{"formula": "delafossite AgO₂Sc", "xc": "DFT (r2SCAN)", "unit cell volume (hexagonal axes) [Å³]": 165.4, "number of formula units Z": 3, "volume per atom [Å³]": 13.78}
{"formula": "Al₂MgO₆Sn", "sg": "No. 146", "xc": "rigid-ion Morse (force field)", "unit-cell volume (hexagonal axes, 30 atoms) [Å³]": 292.9, "volume per atom [Å³]": 9.762}